Simulation summary

Within B3LYP, SnZnAgNaS₄ (I4̄) is found to have a unit cell volume of 401.2 Å³, a number of formula units Z of 2 and a volume per atom of 25.07 Å³.
Within DFT-PBEsol, RuZrWN₃ (P6̄) is found to have a unit cell volume (Z = 1) of 66.83 Å³ and a volume per atom of 11.14 Å³.